DFT results

crystal; symmetry; functional; energy above hull (E_hull) [meV/atom]; cohesive energy [eV/atom]; total DOS at the Fermi energy [per eV per atom]; bare electronic specific heat coefficient γ [mJ/(mol K²)]; crystallographic density Dx [g cm⁻³]
Ga9Rh2Sc3; Immm; r2SCAN; 20; 4.13; 0.31; 10.4; 7.02
Sr2Cu2Ga3; C2/m; r2SCAN; 97; 3.16; 0.38; 6.23; 5.77
CoNi4Ru; C2/m; r2SCAN; 65; 4.88; 0.68; 9.60; 9.71
Cu2Zn3; Fdd2; r2SCAN; 59; 2.51; 0.22; 2.55; 8.40